Calculated properties

When Al₂NP (No. 187) is calculated with PBE+D3(BJ), the unit cell volume (4 atoms) is 76.91 Å³.
We ran DFT (r2SCAN) on Re₂Ru₅B₁₃ (No. 187) and found that its cell volume V is 180.8 Å³, its number of atoms in the cell is 20 and its volume per atom is 9.040 Å³.
We ran DFT (r2SCAN) on AgAu2Zn5 (I4/mmm) and found that its unit-cell volume (16 atoms) is 244.5 Å³.
We ran rMS-RPBEl on Mo₂Co (No. 140) and found that its unit-cell volume is 165.7 Å³ and its number of formula units Z is 4.
We ran DFT (r2SCAN) on Nb₂Au (No. 69) and found that its cell volume V is 211.2 Å³, its number of formula units Z is 4 and its volume per atom is 17.60 Å³.
We ran DFT (r2SCAN) on Pd₅Pt₄Al₄ (No. 87) and found that its cell volume V is 376.7 Å³ and its number of formula units Z is 2.
When ordered PbTi₀.₅Hf₀.₅O₃ (No. 99) is calculated with SevenNet-0 (machine-learned potential), the unit cell volume (10 atoms) is 138.5 Å³.
When Zn₂Al₃Sb₃Te₂ (No. 44) is calculated with r2SCAN+rVV10, the unit cell volume is 575.2 Å³, the number of atoms in the cell is 20 and the volume per atom is 28.76 Å³.
We ran DFT (r2SCAN) on BaAgBi (No. 194) and found that its cell volume V is 201.3 Å³, its number of formula units Z is 2 and its volume per atom is 33.54 Å³.
When SrBe2As2 (I4/mmm) is calculated with r2SCAN+rVV10, the unit cell volume is 183.1 Å³ and the number of formula units Z is 2.
We ran DFT (r2SCAN) on orthorhombic lanthanum ytterbium oxide (No. 62) and found that its conventional cell volume (20 atoms) is 295.0 Å³ and its volume per atom is 14.75 Å³.
When Ac₂BiAs (No. 166) is calculated with r2SCAN+rVV10, the cell volume (hexagonal axes, Z = 3) is 438.4 Å³ and the volume per atom is 36.53 Å³.